Calculated properties

Within r2SCAN+rVV10, Ru(0001) on BaSO4(100) (baryte structure) (remark: this method failed a lab check: a work of adhesion's change between two substrates) is found to have a work of separation W_sep of 0.72 J m⁻², a min(W_sep, 2γ_metal) of 0.72 J m⁻² and a contact angle of 141 deg.
the TiAl-terminated Ti3AlN(111)–Cd(0001) interface was studied in r2SCAN+rVV10, where its work of separation W_sep equals 2.34 J m⁻², its min(W_sep, 2γ_metal) equals 0.92 J m⁻², its contact angle equals 0 deg and its interlayer distance at the interface equals 2.30 Å.